Computed values

BiGaPd5 (P4/mmm) by r²SCAN → unit cell volume 120.0 Å³, number of formula units Z 1
Ni5PdPt4 (P4/mmm) by r²SCAN → unit cell volume (Z = 1) 130.7 Å³, volume per atom 13.07 Å³
ZnTi2La (P4/mmm) by AM05 → volume of the conventional unit cell (Z = 1) 77.14 Å³
OsMgO4 (Cmmm) by r²SCAN → unit-cell volume (12 atoms) 130.0 Å³
GaTlSe2 (I4/mcm) by PBEsol → cell volume V (Z = 4) 403.8 Å³, volume per atom 25.24 Å³
GdCl3 (C2/m) by r2SCAN+rVV10 → volume of the unit cell (Z = 4) 493.4 Å³
CdAg2GeS4 (I-4) by r²SCAN → cell volume 369.4 Å³, number of atoms in the cell 16
BiIn2Au2 (P-3m1) by PBEsol → cell volume V 122.3 Å³, number of atoms in the cell 5
CoPS3 (C2/m) by BLYP (remark: it relaxed far from the starting structure) → cell volume V (Z = 4) 778.6 Å³
Nb7Si8O28(AsO4) (Fmm2) by r²SCAN → cell volume (192 atoms) 2052 Å³
GaNi2Ru (Fm-3m) by MS2 (remark: doubtful) → cell volume 192.7 Å³, number of formula units Z 4, volume per atom 12.05 Å³
Dy2O3 (R-3c) by r²SCAN → volume of the conventional unit cell (hexagonal axes, 30 atoms) 434.7 Å³, volume per atom 14.49 Å³
IrAl6Si2 (P-62m) by MS-B86bl → cell volume V (Z = 1) 144.7 Å³
cubic CdSe (F-43m) by rev-vdW-DF2 → conventional cell volume (8 atoms) 232.1 Å³
InAgSiSe4 (I-4) by r2SCAN+rVV10 → unit-cell volume (14 atoms) 375.8 Å³
CdMg3O4 (Pmn21) by HSE06 → unit cell volume (16 atoms) 204.8 Å³